{"compound": "Au5Pd4Fe", "space_group": "C2/m", "method": "DFT (r2SCAN)", "Fe 3d contribution to N(EF) in states per eV per Fe atom": 1.26, "Pd 4d contribution to N(EF) in states per eV per Pd atom": 0.48, "Au 5d contribution to N(EF) in states per eV per Au atom": 0.12}
{"compound": "AgNi3Y2Ge4", "space_group": "P-4m2", "method": "DFT (r2SCAN)", "Y 4d contribution to N(EF) in states per eV per Y atom": 0.49, "Ni 3d contribution to N(EF) in states per eV per Ni atom": 0.51, "Ag 4d contribution to N(EF) in states per eV per Ag atom": 0.088, "Ge 4s contribution to N(EF) in states per eV per Ge atom": 0.046, "Ge 4p contribution to N(EF) in states per eV per Ge atom": 0.28}